Computed values

Cd4ZnTe5 in No. 82 | r²SCAN+rVV10 | cell volume (20 atoms) 663.8 Å³ | volume per atom 33.19 Å³
LaAg3Sb2 in P-3m1 | r²SCAN | cell volume (Z = 1) 143.4 Å³ | volume per atom 23.90 Å³
Ca4Nd4Cu3Al2O16 in No. 139 | r²SCAN | cell volume (58 atoms) 697.2 Å³
AlGe in No. 61 | r²SCAN | cell volume 323.0 Å³ | number of formula units Z 8
Cs3RbSc4S8 in No. 160 | HSE06 | cell volume (hexagonal axes) 1227 Å³ | number of formula units Z 3
Sr3SSe2 in Immm | r²SCAN+D3(BJ)+SOC | cell volume (12 atoms) 350.9 Å³ | volume per atom 29.24 Å³
Cu3AlIn2O6 in C2/m | PET-OMAD-S (machine-learned potential) | cell volume (24 atoms) 295.2 Å³
SrLaInSeS3 in Pnma | r²SCAN+rVV10 | cell volume 697.2 Å³ | number of atoms in the cell 28 | volume per atom 24.90 Å³
Zr3CP in No. 63 | PBEsol | cell volume 322.7 Å³ | number of formula units Z 4
Li2Pd3O7 in No. 143 | r²SCAN | cell volume 280.3 Å³ | number of atoms in the cell 24
CaZn2GaAl in No. 119 | PBEsol+D3(BJ) | cell volume (10 atoms) 178.0 Å³
Hf2LiGa in Fm-3m | PET-MAD-S 1.6 (machine-learned potential) | cell volume (Z = 4) 284.8 Å³
Mg7GaV8O16 in No. 2 | r²SCANh | cell volume (Z = 1) 310.4 Å³
delafossite CuInO2 in No. 166 | r²SCAN0 | cell volume (hexagonal axes, Z = 3) 161.2 Å³
Er2CdS4 in No. 227 | r²SCAN+rVV10 | cell volume 1371 Å³ | number of formula units Z 8 | volume per atom 24.48 Å³
CsVMo2O8 in P-3m1 | r²SCAN | cell volume (Z = 1) 225.5 Å³
Lu2GaAlO6 in No. 8 | SevenNet-0+D3(BJ) (machine-learned potential) | cell volume 239.9 Å³ | number of formula units Z 2 | volume per atom 12.00 Å³
Cu2Al in I4/mmm | HSE06 | cell volume 76.01 Å³ | number of atoms in the cell 6
NaLiBi2O6 in No. 146 | WC | cell volume (hexagonal axes) 411.5 Å³ | number of atoms in the cell 30
BaAg4 in No. 69 | MACE-MPA-0 (machine-learned potential) | cell volume (20 atoms) 521.7 Å³ | volume per atom 26.08 Å³
As4TeS5 in Cm | r²SCAN+D3(BJ) | cell volume 454.0 Å³ | number of formula units Z 2
Co2CuSn in Fm-3m | r²SCAN | cell volume (Z = 4) 203.0 Å³
Ti2Si5C7 in No. 160 | MACE-MPA-0 (machine-learned potential) | cell volume (hexagonal axes) 474.6 Å³ | number of atoms in the cell 42
CuSe in No. 216 | PBEsol | cell volume 158.8 Å³ | number of atoms in the cell 8